Calculated properties

At the r2SCAN level, Ce₃PbSn₆ in Cmmm shows a magnetization M of 0.00 μB per atom.
According to HSE06, ordered Mg₀.₇₅Hg₀.₂₅O in P3m1 has a theoretical E_g (direct) of 1.452 eV.
According to r2SCAN with HSE06 band edges, Cu at an interstitial site in tungstic oxide in P2₁/c (in the growth environment that most promotes this defect) (remark: further charges may be stable) has a formation energy at the VBM for charge state +2 of -3.85 eV and a formation energy at the VBM for charge state +1 of -1.88 eV.
According to r2SCAN + spin-orbit coupling, n-type conduction in Ruddlesden–Popper Sr₃Ti₂O₇ has a S at carrier concentration 1e+18 cm⁻³ and T = 600 K of -607 μV K⁻¹, a S at carrier concentration 1e+19 cm⁻³ and T = 600 K of -410 μV K⁻¹, a S at carrier concentration 1e+20 cm⁻³ and T = 600 K of -216 μV K⁻¹ and a S at carrier concentration 1e+21 cm⁻³ and T = 600 K of -54 μV K⁻¹.
In the lab, K2S2O5 (P21/m) shows a density of 2.34 g/cm³ (K0_1 type). At the r2SCAN level, K₂S₂O₅ in P2₁/m shows a rigidity modulus of 11.5 GPa, a tensile modulus of 29.5 GPa, a Poisson's ratio ν of 0.28, a density ρ of 2.34 g/cm³, a bulk modulus (K) of 20.9 GPa and an elastic anisotropy (universal index) of 1.7.
According to r2SCAN+rVV10, Na2Cd3Br8 in C2/m (at 300 K) has a κ_L ∥ a (within one 100 nm grain) of 0.40 W/m·K, an intragrain lattice thermal conductivity along b for a grain size of 100 nm of 0.59 W/m·K and a c-axis κ_ph within one 100 nm crystallite of 0.63 W/m·K.
At the r2SCAN level, a (10-11) slab of NiAs-type IrSn (terminated by a half layer of Ir, with Sn beneath) shows a mean tensile surface stress (τ_11 + τ_22)/2 of 0.7 N/m.
At the HSE06+D3(BJ) level, Ta₂Se in P4/nmm (+1.6% [100] uniaxial strain) (remark: without LO-TO splitting) shows a highest phonon wavenumber at q = 0 (without LO–TO splitting) of 233 cm⁻¹.
At the r2SCAN level, Fe3Ir in R-3m shows a hyperbolic window width of 0.00 eV and a mean imaginary dielectric constant ε₂ due to interband transitions at wavelengths of 800 to 2500 nm of 44.
At the r2SCAN+rVV10 level, Rb₂Cd₃Cl₈ in C2/m shows an occupation n_4p per Rb atom of 6.0, a Rb 4p-band center vs. VBM (occupied states) of -8.43 eV, an occupation n_4d per Cd atom of 10, a Cd 4d-band center vs. VBM (occupied states) of -6.30 eV, an occupation n_3p per Cl atom of 5.7 and a Cl 3p-band center vs. VBM (occupied states) of -1.15 eV.
According to r2SCAN, LaRh2 on ZnO(10-10) has an interfacial energy γ of -1.46 J/m².
At the r2SCAN level, TiNiAu in I4mm shows a rigidity modulus of 64.4 GPa, a tensile modulus of 173 GPa, a Poisson's ratio ν of 0.34, a density ρ of 11.6 g/cm³, a bulk modulus (K) of 181 GPa and an elastic anisotropy (universal index) of 1.6.
At the r2SCAN+rVV10 level, SnAs₂Se₄ in R-3m shows an elastic modulus c11 of 98.4 GPa, an elastic modulus c12 of 34.7 GPa, an elastic modulus c13 of 24.7 GPa, an elastic modulus c33 of 44.9 GPa, an elastic modulus c44 of 26.6 GPa and an elastic modulus c14 of 10.6 GPa.
According to r2SCAN, HfCoC in P-62m has an unsigned on-site spin magnetic moment (Co, w/ SOC) of 1.16 Bohr magnetons.
At the r2SCAN+rVV10 with HSE06 band edges level, a N atom occupying a Te lattice site in GST124 in R3m (Wyckoff site 3a, x = 0, y = 0, z = 0.11) shows a (0/1-) CTL above the VBM of 0.00 eV and a (0/1-) CTL below the CBM of 0.40 eV.
According to r2SCAN+U, LiNpSn2Cl8 in P-1 has an average partial charge on lithium by Bader partitioning of 0.93 e, an average partial charge on neptunium by Bader partitioning of 2.13 e, an average partial charge on tin by Bader partitioning of 1.36 e and an average partial charge on chlorine by Bader partitioning of -0.72 e.
At the SevenNet-l3i5 (machine-learned potential) level, Ba₃OS₂ in P-3m1 (P3m1 ordering, 33% unlike pairs) shows a V/N of 29.2 A^3/atom.
According to HSE06 + spin-orbit coupling, p-type transport in Cu₂CdSnTe₃S in Cm has a S at carrier concentration 1e+18 cm⁻³ and T = 900 K of 100 μV K⁻¹, a S at carrier concentration 1e+19 cm⁻³ and T = 900 K of 413 μV K⁻¹, a S at carrier concentration 1e+20 cm⁻³ and T = 900 K of 247 μV K⁻¹ and a S at carrier concentration 1e+21 cm⁻³ and T = 900 K of 110 μV K⁻¹.
According to r2SCAN, against HSE06's band edges, Cu at an interstitial site in monoclinic lanthanum tantalate has a depth ΔE of the deepest defect level from the closer of E_c and E_v of 2.47 eV.
At the r2SCAN level, HfV₂SiC₄ in P3m1 shows a unit-cell parameter a of 3.317 Å, a c-axis length of 10.15 Å, a density ρ of 6.118 g/cm³, an avg. NN distance r_NN of 1.938 Å, a smallest first-neighbour distance of silicon of 1.839 Å and a maximum first-shell Si–neighbour separation r_max of 1.998 Å.
According to r2SCAN, Zr₃In in Pmma has a density ρ of 7.20 g/cm³, a decomposition energy ΔE_d (compound minus competing phases) of 34 meV per atom, an atomisation energy per atom of 5.13 eV atom⁻¹ and an electronic density of states at the Fermi level N(E_F) of 0.87 per eV per atom.
At the r2SCAN level, Ni₄Pt₇ in P-1 shows a saturation magnetisation μ_0M_s of 0.48 T and a spin polarization at the Fermi level of -53 %.
At the r2SCAN level, Mg₂RhCu₂ in R-3m shows a Rh-4d N(E_F) per eV per Rh atom of 0.44 and a Cu-3d N(E_F) per eV per Cu atom of 0.094.
At the r2SCAN level, a neutral O vacancy in ordered Cd₀.₂₅Zn₀.₇₅O in P3m1 (1b position, (x, y, z) = (1/3, 2/3, 0.91), O-rich chemical potential) shows an unrelaxed defect formation energy of 2.69 eV and a net moment change of 0.0 Bohr magnetons.
According to r2SCAN+rVV10, Ba₂NpSnS₆ in P2₁/c has an energy above the convex hull of 37 meV per atom, an atomisation energy per atom of 4.86 eV atom⁻¹, a density ρ of 5.23 g/cm³ and a formation energy with SOC of -1.725 eV atom⁻¹.
According to r2SCAN+rVV10, against HSE06's band edges, a Tl atom occupying a Mg lattice site in ordered Mg₀.₅Cd₀.₅Se in P-4m2 has a donor ionisation energy (E_C − E_D) of 1.05 eV, a depth ΔE of the deepest defect level from the closer of E_c and E_v of 1.05 eV, a photon energy ħω_max at the maximum of the defect emission band of 0.91 eV and a classical energy barrier to non-radiative capture at the defect of 0.39 eV.
At the HSE06 level, Li₂NiP₂S₆ in P312 shows a theoretical lowest direct bandgap of 2.81 eV.
At the r2SCAN+rVV10 level, a Fm-3m ScS (100)/P6₃/mmc BN (0001) junction (remark: this method failed a lab check: work of separation) shows a W_sep of 0.366 J/m².
According to r2SCAN+rVV10, Cs₂Li₂TiTe₄ in C222 has an energy above the convex hull of 0.0 meV per atom, an atomisation energy per atom of 3.38 eV atom⁻¹, a density ρ of 4.31 g/cm³ and a formation energy with SOC of -1.187 eV atom⁻¹.
According to HSE06, Ca₂EuCu₂O₄Cl₂ in I4/mmm has a theoretical VBM–CBM gap of 0.00 eV.
According to r2SCAN+U, TaVO₄ in P2/c has an elastic modulus c11 of 304 GPa, an elastic modulus c12 of 183 GPa, an elastic modulus c13 of 169 GPa, an elastic modulus c22 of 345 GPa, an elastic modulus c23 of 141 GPa and an elastic modulus c33 of 357 GPa.
In experiments on YNbO4 (C2/c), the band gap is 4.1 eV. At the HSE06 level, tetragonal YNbO4 in I41/a shows a theoretical E_g (direct) of 5.744 eV.